Simulation summary

TeO2 (space group Pmc21, No. 26) by r2SCAN+rVV10 shifted to the HSE06 gap -> direct absorption edge (α = 1 μm⁻¹) 4.34 eV, computed absorption onset relative to the band gap 0.03 eV, direct absorption edge (α = 10 μm⁻¹) 4.79 eV, direct absorption coefficient at 589 nm 0.00 per μm, photovoltaic efficiency limit of a 0.5 μm film from direct optical transitions 0.0 %
C9H4OF4 (space group P1, No. 1) by r2SCAN+rVV10 shifted to the HSE06 gap -> direct absorption edge (α = 1 μm⁻¹) 4.38 eV, computed absorption onset relative to the band gap 0.00 eV, direct absorption edge (α = 10 μm⁻¹) 4.42 eV, direct absorption coefficient at 589 nm 0.00 per μm, photovoltaic efficiency limit of a 0.5 μm film from direct optical transitions 0.0 %
C10H19Br2N3 (space group P21, No. 4) by r2SCAN+rVV10 shifted to the HSE06 gap -> direct absorption edge (α = 1 μm⁻¹) 4.19 eV, computed absorption onset relative to the band gap 0.02 eV, direct absorption edge (α = 10 μm⁻¹) 4.33 eV, direct absorption coefficient at 589 nm 0.00 per μm, photovoltaic efficiency limit of a 0.5 μm film from direct optical transitions 0.0 %
Li2SrThF8 (space group I-4, No. 82) by r2SCAN shifted to the HSE06 gap -> direct absorption edge (α = 1 μm⁻¹) 9.75 eV, computed absorption onset relative to the band gap 0.01 eV, direct absorption edge (α = 10 μm⁻¹) 9.86 eV, direct absorption coefficient at 589 nm 0.00 per μm, photovoltaic efficiency limit of a 0.5 μm film from direct optical transitions 0.0 %
C7H7BrN2O (space group P21) by r2SCAN+rVV10 shifted to the HSE06 gap -> direct absorption edge (α = 1 μm⁻¹) 4.79 eV, computed absorption onset relative to the band gap 0.20 eV, direct absorption edge (α = 10 μm⁻¹) 4.80 eV, direct absorption coefficient at 589 nm 0.00 per μm, photovoltaic efficiency limit of a 0.5 μm film from direct optical transitions 0.0 %
NaGaSn2F8 (space group P-1, No. 2) by r2SCAN shifted to the HSE06 gap -> direct absorption edge (α = 1 μm⁻¹) 4.40 eV, computed absorption onset relative to the band gap 0.17 eV, direct absorption edge (α = 10 μm⁻¹) 4.52 eV, direct absorption coefficient at 589 nm 0.00 per μm, photovoltaic efficiency limit of a 0.5 μm film from direct optical transitions 0.0 %
CsNa2CuS2 (space group I4/mmm) by r2SCAN+rVV10 shifted to the HSE06 gap -> direct absorption edge (α = 1 μm⁻¹) 4.06 eV, computed absorption onset relative to the band gap 0.77 eV, direct absorption edge (α = 10 μm⁻¹) 4.36 eV, direct absorption coefficient at 589 nm 0.00 per μm, photovoltaic efficiency limit of a 0.5 μm film from direct optical transitions 0.0 %
Sr5Al2Si2N8 (space group Pbcn, No. 60) by r2SCAN shifted to the HSE06 gap -> direct absorption edge (α = 1 μm⁻¹) 3.87 eV, computed absorption onset relative to the band gap 0.16 eV, direct absorption edge (α = 10 μm⁻¹) 4.41 eV, direct absorption coefficient at 589 nm 0.00 per μm, photovoltaic efficiency limit of a 0.5 μm film from direct optical transitions 0.3 %
LiBeGaCl4 (space group P21/m, No. 11) by r2SCAN+rVV10 shifted to the HSE06 gap -> direct absorption edge (α = 1 μm⁻¹) 5.25 eV, computed absorption onset relative to the band gap 0.40 eV, direct absorption edge (α = 10 μm⁻¹) 5.40 eV, direct absorption coefficient at 589 nm 0.00 per μm, photovoltaic efficiency limit of a 0.5 μm film from direct optical transitions 0.0 %
K2TeO2F4 (space group I4/m) by r2SCAN shifted to the HSE06 gap -> direct absorption edge (α = 1 μm⁻¹) 5.84 eV, computed absorption onset relative to the band gap 0.41 eV, direct absorption edge (α = 10 μm⁻¹) 6.56 eV, direct absorption coefficient at 589 nm 0.00 per μm, photovoltaic efficiency limit of a 0.5 μm film from direct optical transitions 0.0 %
LuSI (space group Pmmn, No. 59) by r2SCAN+rVV10 shifted to the HSE06 gap -> direct absorption edge (α = 1 μm⁻¹) 3.88 eV, computed absorption onset relative to the band gap 0.47 eV, direct absorption edge (α = 10 μm⁻¹) 4.07 eV, direct absorption coefficient at 589 nm 0.00 per μm, photovoltaic efficiency limit of a 0.5 μm film from direct optical transitions 0.2 %
BaLaPuO6 (space group P-31c, No. 163) by r2SCAN shifted to the HSE06 gap -> direct absorption edge (α = 1 μm⁻¹) 3.28 eV, computed absorption onset relative to the band gap 0.02 eV, direct absorption edge (α = 10 μm⁻¹) 3.65 eV, direct absorption coefficient at 589 nm 0.00 per μm, photovoltaic efficiency limit of a 0.5 μm film from direct optical transitions 2.3 %